Calculated properties

We ran r2SCAN on a rhombohedral Ta4MnAl7(11-20) slab (R-3m) and found that its WF is 4.32 eV.

We ran HSE12 on a (101) film of Sr2YCu3O6 (about 11 Å thick (on the ordered crystal's own axes), with Ag for the outermost Cu) (remark: doubtful: this k-mesh is coarse for a metal) and found that its WF is 4.03 eV.

We ran r2SCAN on an orthorhombic Ti2Cr3Pt3(112) slab (Pmmm) and found that its WF is 4.57 eV.

When a rhombohedral ordered Cd0.5Hg0.5S(10-10) slab (R-3m) (slab thickness = 4.7 Å) is calculated with PBEsol (remark: doubtful), the WF is 5.21 eV.

We ran r2SCAN on an orthorhombic DyIr2B2(111) slab (Fddd) (Dy-terminated, with B beneath) and found that its WF is 3.54 eV.

When a tetragonal Cr2Co(101) slab (I4/mmm) (slab thickness = 9.4 Å) is calculated with r2SCAN, the WF is 4.63 eV.

When an orthorhombic TbReCo(011) slab (Cmcm) is calculated with r2SCAN, the WF is 3.32 eV.

We ran r2SCAN on a tetragonal GaCrTaO6(100) slab (P42nm) (terminated by 3 O, with GaCrTa beneath) and found that its WF is 6.63 eV.

When the (11-20) surface of Zr3O (P6322) (8.4 Å film) is calculated with PBEsol, the WF is 3.42 eV.

We ran r2SCAN on a tetragonal Hf2Cd(001) slab (I4/mmm) (Cd-terminated, with Hf beneath) and found that its WF is 3.52 eV.

When a tetragonal Zr2PdZn2(101) slab (P4/mbm) (slab thickness = 10.0 Å) is calculated with PBEsol, the WF is 3.68 eV.

When the (0001) surface of Hf2TeBr2 (P63/mmc) is calculated with r2SCAN, the WF is 3.11 eV.

We ran r2SCAN+rVV10 on a monoclinic C6H18N2O6S2Zn(110) slab (C2/c) (H-terminated, with C, O (out of HO), H (out of HO), Zn and S beneath) and found that its WF is 4.74 eV.

We ran HSE06 on a (001) film of Hf2Pd2Au (about 10 Å thick (on the ordered crystal's own axes)) and found that its WF is 4.21 eV.

When an orthorhombic Ba4Y2Cu5FeO14(110) slab (Cmmm) (O-terminated, with O and YFe beneath) is calculated with r2SCAN, the WF is 5.47 eV.

When a monoclinic NbRh(110) slab (P21/m) (slab thickness = 9.5 Å) is calculated with r2SCAN, the WF is 4.27 eV.

We ran r2SCAN+rVV10 on a tetragonal RhNi4Cu4(110) slab (I4/mmm) (slab thickness = 10.7 Å) and found that its WF is 4.83 eV.

We ran r2SCAN on an orthorhombic Hf2AlSi2(112) slab (Immm) and found that its WF is 4.29 eV.

We ran r2SCAN on the (101) surface of CaPtAs (I41md) (ending in Ca over Pt, As, Ca and Pt) and found that its WF is 4.10 eV.

Measurements on WO2 (P21/c) find a work function of 4.95 eV. When a (110) slab of tetragonal WO2 (tungsten dioxide) (P42/mnm) is calculated with r2SCAN+U, the WF is 4.47 eV.

When a G-phase Ti6Co16Si7(100) slab (Ti4Si3-terminated, with 4 Co beneath) is calculated with r2SCAN, the WF is 3.89 eV.

When a monoclinic La5Sn2O12(11-2) slab (C2/m) (O-terminated, with SnO4, O and 5 La beneath) is calculated with r2SCAN, the WF is 5.68 eV.

We ran r2SCAN on a tetragonal Rb2In3(110) slab (I4/mmm) (Rb-terminated, with In beneath) and found that its WF is 2.21 eV.

When an orthorhombic Pr3Pd4Ge4(112) slab (Immm) is calculated with r2SCAN, the WF is 3.74 eV.

When a triclinic Sc5O7(2-11) slab (P-1) is calculated with r2SCAN, the WF is 1.39 eV.

When an orthorhombic Zr5FePt2(100) slab (Pbam) (slab thickness = 3.6 Å) is calculated with LDA, the WF is 2.62 eV.

We ran vdW-DF on a tetragonal LaHf2Ir2(100) slab (I4/mmm) (slab thickness = 6.7 Å) and found that its WF is 3.18 eV.

We ran r2SCAN on a rhombohedral Sr3EuRhO6(10-11) slab (R-3c) (O-terminated, with SrEu beneath) and found that its WF is 2.39 eV.

When a trigonal LiTi2CO2(01-13) slab (P-3m1) is calculated with r2SCAN, the WF is 2.90 eV.

We ran r2SCAN+rVV10 on an orthorhombic Ba3GaO(010) slab (Pnma) (terminated by a half-occupied layer of Ba, with O beneath) and found that its WF is 2.06 eV.

When the (100) surface of YVGe (P4/nmm) (7.7 Å film) is calculated with LDA, the WF is 3.80 eV.

We ran r2SCAN+rVV10 on the (210) surface of VMnP (Pnma) and found that its WF is 4.53 eV.